{"compound": "As2Er2Ni", "space_group": "P6_3/mmc, No. 194", "method": "r2SCAN with spin–orbit coupling", "remark": "The undoped crystal's own electrons and holes change the coefficient by 10 μV/K or more up to 10²¹ per cm³ at 300 K, up to 10²¹ at 600 K and up to 10²¹ at 900 K, and the second set's often at heavier doping and lower temperature too. Those values, of which some even have their sign reversed, hang on the overlap, and on giving electrons and holes the same relaxation time. r2SCAN can close a real gap. In the DFT code and without spin-orbit coupling, HSE06 gives these bands no gap", "Seebeck tensor component Saa at 300 K without doping [μV/K]": -9, "Seebeck tensor component Saa at 600 K without doping [μV/K]": -16, "Seebeck tensor component Saa at 900 K without doping [μV/K]": -19, "undoped thermopower at 300 K with ∇T along c [μV/K]": -13, "undoped thermopower at 600 K with ∇T along c [μV/K]": -31, "undoped thermopower at 900 K with ∇T along c [μV/K]": -51}
{"compound": "As3Ge2PZn2", "space_group": "C2, No. 5", "method": "HSE06 with spin–orbit coupling", "thermoelectric power of the undoped crystal at 900 K [μV/K]": -315}
{"compound": "In2SnTe", "space_group": "I-42d, No. 122", "method": "r2SCAN with spin–orbit coupling", "remark": "The undoped crystal's own electrons and holes change the coefficient by 10 μV/K or more up to 10¹⁹ per cm³ at 300 K, up to 10¹⁹ at 600 K and up to 10²⁰ at 900 K, and the second set's often at heavier doping and lower temperature too. Those values, of which some even have their sign reversed, hang on the gap, and on giving electrons and holes the same relaxation time. r2SCAN usually makes a gap too narrow. HSE06 gives these bands a gap of 0.19 eV", "thermoelectric power of the undoped crystal at 300 K [μV/K]": -67, "thermoelectric power of the undoped crystal at 600 K [μV/K]": -68, "thermoelectric power of the undoped crystal at 900 K [μV/K]": -75}
{"compound": "S2Sb", "space_group": "C2/m, No. 12", "method": "r2SCAN with spin–orbit coupling", "remark": "The undoped crystal's own electrons and holes change the coefficient by 10 μV/K or more up to 10¹⁹ per cm³ at 900 K, and the second set's often at heavier doping and lower temperature too. Those values hang on the gap, and on giving electrons and holes the same relaxation time. r2SCAN usually makes a gap too narrow. HSE06 gives these bands a gap of 1.34 eV", "thermoelectric power of the undoped crystal at 600 K [μV/K]": -259, "thermoelectric power of the undoped crystal at 900 K [μV/K]": -203}
{"compound": "Se", "space_group": "C222_1, No. 20", "method": "r2SCAN with spin–orbit coupling", "thermoelectric power of the undoped crystal at 900 K [μV/K]": -126}
{"compound": "PSbSr2Zn", "space_group": "P2_1/m, No. 11", "method": "r2SCAN with spin–orbit coupling", "remark": "The undoped crystal's own electrons and holes change the coefficient by 10 μV/K or more up to 10¹⁸ per cm³ at 900 K, and the second set's often at heavier doping and lower temperature too. Those values hang on the gap, and on giving electrons and holes the same relaxation time. r2SCAN usually makes a gap too narrow. HSE06 gives these bands a gap of 0.97 eV", "thermoelectric power of the undoped crystal at 600 K [μV/K]": 279, "thermoelectric power of the undoped crystal at 900 K [μV/K]": 195}
{"compound": "NPSr2Zn", "space_group": "P2_1/m, No. 11", "method": "r2SCAN with spin–orbit coupling", "thermoelectric power of the undoped crystal at 600 K [μV/K]": 428, "thermoelectric power of the undoped crystal at 900 K [μV/K]": 294}
{"compound": "Heusler Ru2SnTi", "method": "r2SCAN with spin–orbit coupling", "remark": "The undoped crystal's own electrons and holes change the coefficient by 10 μV/K or more up to 10¹⁹ per cm³ at 300 K, up to 10¹⁹ at 600 K and up to 10²⁰ at 900 K, and the second set's often at heavier doping and lower temperature too. Those values hang on the gap, and on giving electrons and holes the same relaxation time. HSE06 gives these bands a gap of 0.66 eV", "thermoelectric power of the undoped crystal at 300 K [μV/K]": 157, "thermoelectric power of the undoped crystal at 600 K [μV/K]": 90, "thermoelectric power of the undoped crystal at 900 K [μV/K]": 74}
{"compound": "RhIn3", "space_group": "P42/mnm", "method": "r2SCAN with spin–orbit coupling", "remark": "The undoped crystal's own electrons and holes change the coefficient by 10 μV/K or more up to 10²¹ per cm³ at 300 K, up to 10²¹ at 600 K and up to 10²¹ at 900 K, and the second set's often at heavier doping and lower temperature too. Those values, of which some even have their sign reversed, hang on the overlap, and on giving electrons and holes the same relaxation time. HSE06 gives these bands no gap", "Seebeck tensor component Saa at 300 K without doping [μV/K]": -10, "Seebeck tensor component Saa at 600 K without doping [μV/K]": -21, "Seebeck tensor component Saa at 900 K without doping [μV/K]": -33, "undoped thermopower at 300 K with ∇T along c [μV/K]": 9, "undoped thermopower at 600 K with ∇T along c [μV/K]": 13, "undoped thermopower at 900 K with ∇T along c [μV/K]": 7}
{"compound": "Ba2BiCa2SSb", "space_group": "I4mm, No. 107", "method": "r2SCAN with spin–orbit coupling", "remark": "The undoped crystal's own electrons and holes change the coefficient by 10 μV/K or more up to 10¹⁸ per cm³ at 600 K and up to 10¹⁹ at 900 K, and the second set's often at heavier doping and lower temperature too. Those values hang on the gap, and on giving electrons and holes the same relaxation time. r2SCAN usually makes a gap too narrow. HSE06 gives these bands a gap of 0.56 eV", "thermoelectric power of the undoped crystal at 600 K [μV/K]": -29, "thermoelectric power of the undoped crystal at 900 K [μV/K]": -34}
{"compound": "Ag2BeS4Sn", "space_group": "I-42m, No. 121", "method": "r2SCAN with spin–orbit coupling", "remark": "The undoped crystal's own electrons and holes change the coefficient by 10 μV/K or more up to 10¹⁹ per cm³ at 900 K, and the second set's often at heavier doping and lower temperature too. Those values, of which some even have their sign reversed, hang on the gap, and on giving electrons and holes the same relaxation time. r2SCAN usually makes a gap too narrow. HSE06 gives these bands a gap of 1.45 eV", "Seebeck tensor component Saa at 600 K without doping [μV/K]": -473, "Seebeck tensor component Saa at 900 K without doping [μV/K]": -334, "undoped thermopower at 600 K with ∇T along c [μV/K]": -267, "undoped thermopower at 900 K with ∇T along c [μV/K]": -193}
{"compound": "ordered Hg0.5Zn0.5S", "space_group": "I-42d, No. 122", "method": "HSE06 with spin–orbit coupling", "Seebeck tensor component Saa at 900 K without doping [μV/K]": -590, "undoped thermopower at 900 K with ∇T along c [μV/K]": -567}
{"compound": "CrB-type BV", "method": "r2SCAN with spin–orbit coupling", "remark": "The undoped crystal's own electrons and holes change the coefficient by 10 μV/K or more up to 10²¹ per cm³ at 300 K, up to 10²¹ at 600 K and up to 10²¹ at 900 K, and the second set's often at heavier doping and lower temperature too. Those values, of which some even have their sign reversed, hang on the overlap, and on giving electrons and holes the same relaxation time. r2SCAN can close a real gap. HSE06 gives these bands no gap", "undoped thermopower at 300 K with ∇T along c [μV/K]": -15, "undoped thermopower at 600 K with ∇T along c [μV/K]": -25, "undoped thermopower at 900 K with ∇T along c [μV/K]": -29}
{"compound": "Ga3Rh", "space_group": "P4_2/mnm, No. 136", "method": "r2SCAN with spin–orbit coupling", "remark": "The undoped crystal's own electrons and holes change the coefficient by 10 μV/K or more up to 10²¹ per cm³ at 300 K, up to 10²¹ at 600 K and up to 10²¹ at 900 K, and the second set's often at heavier doping and lower temperature too. Those values, of which some even have their sign reversed, hang on the overlap, and on giving electrons and holes the same relaxation time. HSE06 gives these bands no gap", "Seebeck tensor component Saa at 300 K without doping [μV/K]": -25, "Seebeck tensor component Saa at 600 K without doping [μV/K]": -47, "Seebeck tensor component Saa at 900 K without doping [μV/K]": -64, "undoped thermopower at 300 K with ∇T along c [μV/K]": 26, "undoped thermopower at 600 K with ∇T along c [μV/K]": 40, "undoped thermopower at 900 K with ∇T along c [μV/K]": 38}
{"compound": "Al2SiTe", "space_group": "I-42d, No. 122", "method": "HSE06 with spin–orbit coupling", "thermoelectric power of the undoped crystal at 900 K [μV/K]": -107}